DFT results

Within DFT-r2SCAN, Pd14AuGe [Amm2] is found to have an E above hull of 60 meV per atom, an E_coh per atom of 4.11 eV/atom, a density of states at the Fermi level of 1.20 per eV per atom, a bare Sommerfeld coefficient of 45.4 mJ/(mol K²), a ρ_calc of 12.1 g/cm³ and a heat of formation with spin-orbit effects included of -0.073 eV/atom.
CaIr2O6 [Pnma] was studied in DFT-r2SCAN, where its heat capacity Cv at 50 K equals 20.7 J/(mol K), its heat capacity Cv at 100 K equals 63.9 J/(mol K), its heat capacity Cv at 200 K equals 134.1 J/(mol K), its heat capacity Cv at 298 K equals 171.9 J/(mol K), its heat capacity Cv at 600 K equals 208.8 J/(mol K) and its heat capacity Cv at 1000 K equals 218.7 J/(mol K).
Within DFT-r2SCAN, Ra2EuB6O12 [R-3] is found to have an E above hull of 0.0 meV per atom, an E_coh per atom of 6.50 eV/atom, a density of states at the Fermi level of 0.05 per eV per atom, a bare Sommerfeld coefficient of 2.3 mJ/(mol K²), a ρ_calc of 4.98 g/cm³ and a heat of formation with spin-orbit effects included of -2.865 eV/atom.
Within PBEsol+DMFT, NbIrZn [P-62m] is found to have an electronic specific heat coefficient Cel/T of 6.453 mJ/(mol K²).
Ca2ZrO4 [Pbam] was studied in DFT-r2SCAN, where its lattice vibrational entropy at 50 K equals 4.9 J/(mol K), its lattice vibrational entropy at 100 K equals 25.9 J/(mol K), its lattice vibrational entropy at 200 K equals 82.6 J/(mol K), its lattice vibrational entropy at 298 K equals 133.0 J/(mol K), its lattice vibrational entropy at 600 K equals 240.8 J/(mol K) and its lattice vibrational entropy at 1000 K equals 326.9 J/(mol K).
Tl3InSb2Te2Se4 [P-3m1] was studied in r2SCAN, harmonic, at constant volume, where its lattice specific heat at 298 K in the harmonic approximation (r2SCAN) equals 294 J/(mol K).
Within DFT-r2SCAN, HfMnZn11 [C2/m] is found to have an E above hull of 31 meV per atom, an E_coh per atom of 2.09 eV/atom, a density of states at the Fermi level of 0.24 per eV per atom, a bare Sommerfeld coefficient of 7.5 mJ/(mol K²), a ρ_calc of 8.34 g/cm³ and a heat of formation with spin-orbit effects included of -0.105 eV/atom.
Within DFT-r2SCAN, TlCoTaS3 [P2_1/m] is found to have an E above hull of 23 meV per atom, an E_coh per atom of 4.77 eV/atom, a density of states at the Fermi level of 0.19 per eV per atom, a bare Sommerfeld coefficient of 2.70 mJ/(mol K²), a ρ_calc of 7.27 g/cm³ and a heat of formation with spin-orbit effects included of -0.808 eV/atom.
Within r2SCAN+rVV10, GeAsP [P2_1] is found to have a lattice vibrational entropy at 50 K of 9.9 J/(mol K), a lattice vibrational entropy at 100 K of 28.8 J/(mol K), a lattice vibrational entropy at 200 K of 63.3 J/(mol K), a lattice vibrational entropy at 298 K of 88.8 J/(mol K), a lattice vibrational entropy at 600 K of 138.3 J/(mol K) and a lattice vibrational entropy at 1000 K of 175.8 J/(mol K).
Within DFT-r2SCAN, MnPd3Ge2 [Pnma] is found to have an E above hull of 0.0 meV per atom, an E_coh per atom of 4.35 eV/atom, a density of states at the Fermi level of 0.29 per eV per atom, a bare Sommerfeld coefficient of 4.02 mJ/(mol K²) and a ρ_calc of 9.55 g/cm³.
potassium hexahydro-closo-hexaborate (K2B6H6) [Fm-3m] was studied in DFT-r2SCAN, where its heat capacity Cv at 50 K equals 46 J/(mol K), its heat capacity Cv at 100 K equals 81 J/(mol K), its heat capacity Cv at 200 K equals 120 J/(mol K), its heat capacity Cv at 298 K equals 164 J/(mol K), its heat capacity Cv at 600 K equals 249 J/(mol K) and its heat capacity Cv at 1000 K equals 295 J/(mol K).
Within PBEsol+DMFT, TiWSe2Te2 [P-6m2] is found to have an electronic specific heat coefficient Cel/T of 5.208 mJ/(mol K²).
MnCo3B4 [Pm] was studied in r2SCAN, quasi-harmonic to first order, at constant pressure, with the electrons' part, if any, where its Cp(300 K) from r2SCAN equals 152.0 J/(mol K).
Within DFT-r2SCAN, PdCuZn6 [C2/m] is found to have an E above hull of 72 meV per atom, an E_coh per atom of 2.27 eV/atom, a density of states at the Fermi level of 0.23 per eV per atom, a bare Sommerfeld coefficient of 4.32 mJ/(mol K²) and a ρ_calc of 8.43 g/cm³.
Within PET-OMAD-S (machine-learned potential), zinc-blende gallium bismuthide (GaBi) is found to have a coefficient of linear expansion at 300 K averaged over the three principal axes of 8.275 ×10⁻⁶ K⁻¹, an overall Grueneisen parameter (T = 300 K) of 0.765, a Cp at 300 K of 48.72 J/(mol K) and a S_298.15 of 96.86 J/(mol K).
Within PBEsol+DMFT, HfVSeTe3 [Pm] is found to have an electronic specific heat coefficient Cel/T of 39.492 mJ/(mol K²).